crystal  space group  theory  result
AlB2-type TiB2  P6/mmm, no. 191  PBEsol  unit-cell volume 25.17 Å³; number of formula units Z 1
Ni  Im-3m, no. 229  revPBE  unit-cell volume 22.41 Å³; number of atoms in the cell 2